{"formula": "W2SSe3", "sg": "P-1", "xc": "rVV10", "unit cell volume [Å³]": 254.5, "number of formula units Z": 2}
{"formula": "GaScSeTe2", "sg": "R-3m", "xc": "rVV10", "conventional cell volume (hexagonal axes) [Å³]": 833.3, "number of atoms in the cell": 30}
{"formula": "Ni3In2Se2", "sg": "R-3m", "xc": "GAM", "unit cell volume (hexagonal axes) [Å³]": 380.9, "number of atoms in the cell": 21, "volume per atom [Å³]": 18.14}
{"formula": "Cr3Sn", "sg": "Pm-3n", "xc": "SOGGA", "unit-cell volume [Å³]": 105.3, "number of atoms in the cell": 8}
{"formula": "V5In", "sg": "Cmmm", "xc": "r2SCAN+D3(BJ)", "unit cell volume [Å³]": 170.4, "number of atoms in the cell": 12}
{"formula": "B2 MgAg", "xc": "LDA", "cell volume (2 atoms) [Å³]": 33.85}
{"formula": "Sr-Al-In-Sn compound Sr4AlIn3Sn4", "sg": "P3m1", "xc": "r2SCAN", "cell volume [Å³]": 370.9, "number of formula units Z": 1}
{"formula": "V-Rh compound V7Rh", "sg": "I4/mmm", "xc": "r2SCAN", "unit cell volume [Å³]": 210.6, "number of formula units Z": 2}
{"formula": "Pt2GeSi", "sg": "Pmn2_1", "xc": "PBEsol", "unit-cell volume [Å³]": 124.5, "number of formula units Z": 2}
{"formula": "CdPbHg2Zn2S6", "sg": "P1", "xc": "r2SCAN", "conventional cell volume (Z = 1) [Å³]": 263.5, "volume per atom [Å³]": 21.96}
{"formula": "potassium sodium palladium phosphide (KNa3Pd4P8)", "sg": "P-1", "xc": "r2SCAN", "unit cell volume [Å³]": 289.6, "number of atoms in the cell": 16}
{"formula": "silver lead bromide (Ag2PbBr4)", "sg": "C2/m", "xc": "GFN1-xTB (tight binding)", "remark": "doubtful: it relaxed to a cell whose proportions differ from the given one's by over 8%", "conventional cell volume (14 atoms) [Å³]": 422.8, "volume per atom [Å³]": 30.20}
{"formula": "Na-Co-Sn compound Na2CoSn5", "sg": "I-42d", "xc": "r2SCAN", "unit cell volume (Z = 4) [Å³]": 858.6}
{"formula": "Pt2PdGa", "sg": "Fmmm", "xc": "r2SCAN", "unit-cell volume [Å³]": 476.0, "number of atoms in the cell": 32}
{"formula": "WNbCSi", "sg": "R3m", "xc": "PBE", "unit-cell volume (hexagonal axes, 12 atoms) [Å³]": 164.3}
{"formula": "lanthanum nickel oxide (LaNiO3)", "sg": "R-3c", "xc": "HISS", "remark": "doubtful", "unit cell volume (hexagonal axes) [Å³]": 335.1, "number of atoms in the cell": 30}
{"formula": "PdPt3Ge2Si2", "sg": "Pm", "xc": "PBE", "unit-cell volume [Å³]": 128.5, "number of atoms in the cell": 8, "volume per atom [Å³]": 16.07}
{"formula": "TiTaSi4", "sg": "F222", "xc": "PBE", "unit cell volume [Å³]": 347.2, "number of formula units Z": 4, "volume per atom [Å³]": 14.47}
{"formula": "Cs-Mg-Cd compound CsMgCd", "sg": "P-43m", "xc": "r2SCAN", "cell volume [Å³]": 575.8, "number of formula units Z": 4}
{"formula": "yttrium cobalt nitride (Y4CoN5)", "sg": "Immm", "xc": "r2SCAN", "unit cell volume [Å³]": 267.6, "number of atoms in the cell": 20}
{"formula": "bismuth tetroxide (BiO2)", "sg": "C2/c", "xc": "HSE06", "unit-cell volume (24 atoms) [Å³]": 357.6}
{"formula": "Sb2SeS2", "sg": "R-3m", "xc": "r2SCAN+D4", "conventional cell volume (hexagonal axes, 15 atoms) [Å³]": 382.2}
{"formula": "In18GeSb6S35", "sg": "Pm", "xc": "HSEsol", "unit cell volume [Å³]": 1362, "number of formula units Z": 1}
{"formula": "BiSnF5", "sg": "P4mm", "xc": "r2SCAN+rVV10", "unit cell volume (7 atoms) [Å³]": 105.2, "volume per atom [Å³]": 15.03}
{"formula": "Ba-La-Y compound BaLa4Y5", "sg": "P-6m2", "xc": "PBE", "cell volume V [Å³]": 362.0, "number of formula units Z": 1, "volume per atom [Å³]": 36.20}
{"formula": "PtNiCo3", "sg": "P3m1", "xc": "SevenNet-0 (machine-learned potential)", "unit cell volume [Å³]": 64.95, "number of atoms in the cell": 5, "volume per atom [Å³]": 12.99}
{"formula": "barium strontium oxide (BaSrO2)", "sg": "R-3m", "xc": "HSE06+D3", "conventional cell volume (hexagonal axes, 12 atoms) [Å³]": 220.2}
{"formula": "MgZn5S2Te4", "sg": "Cm", "xc": "HSE06", "cell volume V (24 atoms) [Å³]": 631.1}
{"formula": "Ag2MoO3(TeO3)", "sg": "R3", "xc": "r2SCAN", "conventional cell volume (hexagonal axes, Z = 3) [Å³]": 425.7}
{"formula": "FeS", "sg": "P63/mmc", "xc": "PBE", "unit-cell volume [Å³]": 48.94, "number of formula units Z": 2}
{"formula": "MgIn3As3Te", "sg": "R3m", "xc": "r2SCAN+rVV10", "volume of the unit cell (hexagonal axes) [Å³]": 704.4, "number of atoms in the cell": 24, "volume per atom [Å³]": 29.35}
{"formula": "platinum nickel silicide (PtNiSi2)", "sg": "Pmn2_1", "xc": "AM05", "unit-cell volume (8 atoms) [Å³]": 107.2}